Computed values

Ag4 Ga1 Sr1 [#65] was studied in r²SCAN, where its ε_1 at 633 nm equals -13 and its imaginary permittivity ε″ at 633 nm equals 10.
Within r²SCAN, Rh1 Zr1 [#63] is found to have an ε_1 at 633 nm of 0.88 and an imaginary permittivity ε″ at 633 nm of 21.
Within r²SCAN, Ba3 O9 Pa1 Pb2 [#164] is found to have an ε_1 at 633 nm of 4.7 and an imaginary permittivity ε″ at 633 nm of 1.2.
Y4AlGe3 [Pmm2] was studied in r²SCAN, where its ε_1 at 633 nm equals 8.1 and its imaginary permittivity ε″ at 633 nm equals 12.
Al1 Sn1 Zr6 [#123] was studied in r²SCAN, where its ε_1 at 633 nm equals -1.1 and its imaginary permittivity ε″ at 633 nm equals 20.
Al1 C1 Mn2 [#194] was studied in r²SCAN, where its ε_1 at 633 nm equals 12 and its imaginary permittivity ε″ at 633 nm equals 23.
Within r²SCAN, Y2MgAl2 [Cmmm] is found to have an ε_1 at 633 nm of -7.7 and an imaginary permittivity ε″ at 633 nm of 20.
Within r²SCAN, B3 Hf1 Nb1 [#63] is found to have an ε_1 at 633 nm of 4.2 and an imaginary permittivity ε″ at 633 nm of 21.
Within r²SCAN, Ca1 Ge1 Sn1 [#63] is found to have an ε_1 at 633 nm of -9.9 and an imaginary permittivity ε″ at 633 nm of 18.
Within r²SCAN, Ag4 Ba3 Sr3 [#38] is found to have an ε_1 at 633 nm of -7.3 and an imaginary permittivity ε″ at 633 nm of 8.5.
Ga1 Nb2 Ni3 [#194] was studied in r²SCAN, where its ε_1 at 633 nm equals -1.8 and its imaginary permittivity ε″ at 633 nm equals 30.
Al3 Nb3 Ni1 Si2 [#189] was studied in r²SCAN, where its ε_1 at 633 nm equals -8.1 and its imaginary permittivity ε″ at 633 nm equals 18.
MgGa9Al2 [P6/mmm] was studied in r²SCAN, where its ε_1 at 633 nm equals -56 and its imaginary permittivity ε″ at 633 nm equals 16.
Within r²SCAN, Ag1 Al1 Ba1 [#12] is found to have an ε_1 at 633 nm of -1.2 and an imaginary permittivity ε″ at 633 nm of 16.
Within r²SCAN, La2 O2 Sc4 Sn3 [#139] is found to have an ε_1 at 633 nm of 6.0 and an imaginary permittivity ε″ at 633 nm of 14.
Within r²SCAN, Co1 Ga2 Ni1 [#123] is found to have an ε_1 at 633 nm of 0.84 and an imaginary permittivity ε″ at 633 nm of 14.
Ni3 Y2 Zn1 [#194] was studied in r²SCAN, where its ε_1 at 633 nm equals -7.6 and its imaginary permittivity ε″ at 633 nm equals 30.
Ag4 Ba2 Mg5 [#69] was studied in r²SCAN, where its ε_1 at 633 nm equals -12 and its imaginary permittivity ε″ at 633 nm equals 12.
Within r2SCAN+rVV10, F1 Ta1 Ti1 [#8] is found to have an ε_1 at 633 nm of 4.0 and an imaginary permittivity ε″ at 633 nm of 15.
Within r²SCAN, Au4 Cu1 Ga2 Sr1 [#166] is found to have an ε_1 at 633 nm of -10 and an imaginary permittivity ε″ at 633 nm of 18.
Fe1 Sb2 Y1 [#129] was studied in r²SCAN, where its ε_1 at 633 nm equals 1.7 and its imaginary permittivity ε″ at 633 nm equals 15.
S1 Te1 Y1 [#71] was studied in r2SCAN+rVV10, where its ε_1 at 633 nm equals 3.4 and its imaginary permittivity ε″ at 633 nm equals 1.2.
Within r²SCAN, Ge1 Ru2 Ta1 [#139] is found to have an ε_1 at 633 nm of 25 and an imaginary permittivity ε″ at 633 nm of 12.
Within r²SCAN, La1 Sr7 [#225] is found to have an ε_1 at 633 nm of -6.8 and an imaginary permittivity ε″ at 633 nm of 10.
Au1 Cu1 N1 Ni2 [#123] was studied in r²SCAN, where its ε_1 at 633 nm equals 7.3 and its imaginary permittivity ε″ at 633 nm equals 18.
Au2 Mg3 Sc1 [#26] was studied in r²SCAN, where its ε_1 at 633 nm equals -12 and its imaginary permittivity ε″ at 633 nm equals 19.
Within r²SCAN, Zr2GeC MAX phase is found to have an ε_1 at 633 nm of 3.4 and an imaginary permittivity ε″ at 633 nm of 21.
Within r²SCAN, P3 Pt7 Sc1 Sr2 [#119] is found to have an ε_1 at 633 nm of -2.3 and an imaginary permittivity ε″ at 633 nm of 19.
Within r²SCAN, lanthanum nickel dicarbide [#38] is found to have an ε_1 at 633 nm of 3.8 and an imaginary permittivity ε″ at 633 nm of 11.
Hf3 Pd4 Sc1 [#6] was studied in r²SCAN, where its ε_1 at 633 nm equals -0.83 and its imaginary permittivity ε″ at 633 nm equals 17.
Within r²SCAN, C1 Ca1 In1 La2 [#123] is found to have an ε_1 at 633 nm of 4.6 and an imaginary permittivity ε″ at 633 nm of 14.
Within r²SCAN, Al2 Ga1 Sc5 [#140] is found to have an ε_1 at 633 nm of -3.2 and an imaginary permittivity ε″ at 633 nm of 12.